Calculated properties

* CsY(SeO3)2 (space group Pa-3, #205): r2SCAN isochoric heat capacity (50 K) 62 J/(mol K), isochoric heat capacity (100 K) 116 J/(mol K), isochoric heat capacity (200 K) 170 J/(mol K), isochoric heat capacity (298 K) 198 J/(mol K), isochoric heat capacity (600 K) 232 J/(mol K), isochoric heat capacity (1000 K) 243 J/(mol K)
* melt-quenched amorphous Zr28.3La7.5O57.2N7.1: r2SCAN+rVV10 (remark: a learned potential made the glass) vibrational entropy at 300 K 2.45 k_B per atom, zero-point energy 64.3 meV/atom
* melt-quenched amorphous Al-Nb-Ti-O (cation ratio Al:Nb:Ti = 50:35:15): r2SCAN+rVV10 (remark: a learned potential made the glass) vibrational entropy at 300 K 1.94 k_B per atom, zero-point energy 81.0 meV/atom
* Sr2Pt3ZnSb4 (space group P-4m2): r2SCAN energy above hull 68 meV/atom, cohesive energy 4.01 eV/atom, states at Fermi level 0.31 per eV per atom, unenhanced Sommerfeld coefficient 7.2 mJ/(mol K²), density 9.23 g/cm³, formation energy with spin-orbit coupling -0.761 eV/atom
* Tb3Si2S8I (space group C2/c, #15): r2SCAN vibrational entropy (50 K) 56 J/(mol K), vibrational entropy (100 K) 153 J/(mol K), vibrational entropy (200 K) 312 J/(mol K), vibrational entropy (298 K) 428 J/(mol K), vibrational entropy (600 K) 655 J/(mol K), vibrational entropy (1000 K) 830 J/(mol K)
* Sb3Te2 (space group R-3m): r2SCAN+rVV10 energy above hull 36 meV/atom, cohesive energy 2.73 eV/atom, states at Fermi level 0.54 per eV per atom, unenhanced Sommerfeld coefficient 6.35 mJ/(mol K²), density 6.60 g/cm³, formation energy with spin-orbit coupling -0.047 eV/atom
* Mg3Rh3Sb (space group R-3m, #166): r2SCAN energy above hull 41 meV/atom, cohesive energy 4.00 eV/atom, states at Fermi level 0.46 per eV per atom, unenhanced Sommerfeld coefficient 7.63 mJ/(mol K²), density 7.01 g/cm³, formation energy with spin-orbit coupling -0.567 eV/atom
* Sc13Ag2 (space group P-1, #2): r2SCAN energy above hull 69 meV/atom, cohesive energy 3.88 eV/atom, states at Fermi level 1.10 per eV per atom, unenhanced Sommerfeld coefficient 38.7 mJ/(mol K²), density 3.75 g/cm³
* Cu3Si (space group I4/mmm, #139): r2SCAN isochoric heat capacity (50 K) 21.6 J/(mol K), isochoric heat capacity (100 K) 57.6 J/(mol K), isochoric heat capacity (200 K) 85.2 J/(mol K), isochoric heat capacity (298 K) 92.8 J/(mol K), isochoric heat capacity (600 K) 98.0 J/(mol K), isochoric heat capacity (1000 K) 99.2 J/(mol K)
* TbCu4Au (space group F-43m): r2SCAN (remark: 4f levels left out) energy above hull 0.0 meV/atom, states at Fermi level 0.51 per eV per atom, unenhanced Sommerfeld coefficient 7.20 mJ/(mol K²), density 11.49 g/cm³, formation energy with spin-orbit coupling -0.364 eV/atom
* CaPd2Sn (space group Pmmn): r2SCAN energy above hull 21 meV/atom, cohesive energy 4.13 eV/atom, states at Fermi level 0.38 per eV per atom, unenhanced Sommerfeld coefficient 3.56 mJ/(mol K²), density 7.26 g/cm³, formation energy with spin-orbit coupling -0.741 eV/atom
* TmMn12 (space group I-4m2, #119): r2SCAN states at Fermi level 0.34 per eV per atom, unenhanced Sommerfeld coefficient 10.5 mJ/(mol K²), density 6.73 g/cm³, net moment without 4f moments 0.00 μB per formula unit
* Cu3Sn with Zn on 1 of 10 Sn sites: r2SCAN volume change on forming from the elements -8.74 %, heat of formation -0.00517 eV/atom, energy above competing phases 0.024 eV/atom
* La3Pd2Ga9 (space group Immm, #71): r2SCAN energy above hull 57 meV/atom, cohesive energy 3.97 eV/atom, states at Fermi level 0.28 per eV per atom, unenhanced Sommerfeld coefficient 9.1 mJ/(mol K²), density 7.56 g/cm³
* Fe2NiPt5 (space group Pbam, #55): r2SCAN energy above hull 7 meV/atom, cohesive energy 5.59 eV/atom, states at Fermi level 0.58 per eV per atom, unenhanced Sommerfeld coefficient 10.96 mJ/(mol K²), density 16.82 g/cm³, formation energy with spin-orbit coupling -0.278 eV/atom
* NiCmO3 (space group Pnma, #62): r2SCAN+U energy above hull 15 meV/atom, states at Fermi level 0.25 per eV per atom, unenhanced Sommerfeld coefficient 0.70 ×10⁻⁴ k_B/K per atom, density 10.51 g/cm³, net moment 8 μB per formula unit, formation energy with spin-orbit coupling -2.349 eV/atom
* ZnNi9O10 (space group P-1): r2SCAN+U, quasi-harmonic to first order, at constant pressure, with the electrons' part, if any heat capacity at constant pressure at 300 K by r2SCAN+U 414 J/(mol K)
* Mn2Pt3Al (space group Cmmm, #65): r2SCAN energy above hull 11 meV/atom, cohesive energy 5.38 eV/atom, states at Fermi level 0.20 per eV per atom, unenhanced Sommerfeld coefficient 2.82 mJ/(mol K²), density 13.67 g/cm³, formation energy with spin-orbit coupling -0.840 eV/atom
* Sr2YAgSe4 (space group P2/m, #10): r2SCAN+rVV10 vibrational entropy (50 K) 62.4 J/(mol K), vibrational entropy (100 K) 150.4 J/(mol K), vibrational entropy (200 K) 271.2 J/(mol K), vibrational entropy (298 K) 347.2 J/(mol K), vibrational entropy (600 K) 484.8 J/(mol K), vibrational entropy (1000 K) 586.4 J/(mol K)
* Rb4PbPa3O12 (space group Im-3m): r2SCAN energy above hull 52 meV/atom, cohesive energy 5.71 eV/atom, states at Fermi level 0.51 per eV per atom, unenhanced Sommerfeld coefficient 24.0 mJ/(mol K²), density 7.21 g/cm³, formation energy with spin-orbit coupling -2.776 eV/atom
* FeSb2 (space group Pnnm, #58): r2SCAN energy above hull 74 meV/atom, cohesive energy 3.18 eV/atom, states at Fermi level 0.17 per eV per atom, unenhanced Sommerfeld coefficient 1.23 mJ/(mol K²), density 7.87 g/cm³, formation energy with spin-orbit coupling 0.076 eV/atom; vs measured: density 8.27 g/cm³ (seinajokite, marcasite type), formation enthalpy -15.1 kJ/mol (298 K)
* ordered MnSi0.25Ge0.75 (space group R3, #146): PBEsol+DMFT electronic heat capacity coefficient γ 14.950 mJ/(mol K²)
* Nb4SnC2N (space group P-6m2): r2SCAN energy above hull 64 meV/atom, cohesive energy 6.82 eV/atom, states at Fermi level 0.37 per eV per atom, unenhanced Sommerfeld coefficient 7.04 mJ/(mol K²), density 8.10 g/cm³, formation energy with spin-orbit coupling -0.694 eV/atom
* La8Ag2Au (space group C2/m, #12): r2SCAN energy above hull 20 meV/atom, cohesive energy 3.94 eV/atom, states at Fermi level 0.93 per eV per atom, unenhanced Sommerfeld coefficient 24.2 mJ/(mol K²), density 7.22 g/cm³, formation energy with spin-orbit coupling -0.256 eV/atom
* SrCaVF6 (space group P-31c, #163): r2SCAN+U vibrational entropy (50 K) 22.5 J/(mol K), vibrational entropy (100 K) 71.1 J/(mol K), vibrational entropy (200 K) 166.5 J/(mol K), vibrational entropy (298 K) 239.4 J/(mol K), vibrational entropy (600 K) 385.2 J/(mol K), vibrational entropy (1000 K) 497.7 J/(mol K)
* NbCo2 (space group P63/mmc, #194), uniaxial [0001] strain of -0.5%: PBEsol+DMFT electronic heat capacity coefficient γ 16.194 mJ/(mol K²); vs measured: unstrained NbCo2 (MgCu2 type, Fd-3m): Sommerfeld coefficient 18.9 mJ/(mol K²)
* NiAs-type TiSb (space group P63/mmc): r2SCAN, harmonic ratio of the lowest phonon gap's upper edge to its lower (1 if there is no gap) by r2SCAN 1.25, zero-point energy by r2SCAN 30.6 meV per atom, vibrational entropy at 298 K by r2SCAN 67.8 J/(mol K)
* Cu3Pd3In2SnSb (space group Pm, #6): PBEsol+DMFT electronic heat capacity coefficient γ 6.63 mJ/(mol K²)
* ScCoRuIn (space group F-43m, #216): r2SCAN energy above hull 119 meV/atom, cohesive energy 4.62 eV/atom, states at Fermi level 0.77 per eV per atom, unenhanced Sommerfeld coefficient 7.24 mJ/(mol K²), density 8.29 g/cm³
* Rb3La2PaS6 (space group C2/m): r2SCAN+rVV10 energy above hull 33 meV/atom, cohesive energy 5.04 eV/atom, states at Fermi level 0.50 per eV per atom, unenhanced Sommerfeld coefficient 14.3 mJ/(mol K²), density 4.51 g/cm³, formation energy with spin-orbit coupling -2.014 eV/atom
* PdPtAl2 (space group P21, #4): r2SCAN energy above hull 0.0 meV/atom, cohesive energy 5.27 eV/atom, states at Fermi level 0.20 per eV per atom, unenhanced Sommerfeld coefficient 1.88 mJ/(mol K²), density 10.22 g/cm³, formation energy with spin-orbit coupling -1.018 eV/atom
* Ti3Co3NiPtAl2 (space group Cm): PBEsol+DMFT electronic heat capacity coefficient γ 37.25 mJ/(mol K²)